Calculated properties

We ran r²SCAN+rVV10 on Na₃SbTe₄ (space group P4̄3m) and found that its shear modulus μ is 1.6 GPa and its elastic modulus (E) is 4.4 GPa.
We ran r2SCAN on AuGaAl (space group F4̄3m) and found that its total solar absorptance of a smooth, flat surface is 30 %, its quasi-static Q_LSPR (−ε_1/ε_2) at 633 nm is 0.72, its reflectance at 633 nm is 55 %, its luminous transmittance in daylight (10 nm film) is 49 % and its difference in %R between polarizations (λ = 633 nm) is 0 points.